Computed values

LDA gives Ba1 F1 Sc1 Si1 (P4/nmm) a unit cell volume (Z = 2) of 187.7 Å³.